crystal; space group; theory; bulk elastic modulus [GPa]
monoclinic Al24SnGe4TcO48; P2; r²SCAN; 188
orthorhombic NaRhGeO4; Imma; r²SCAN; 156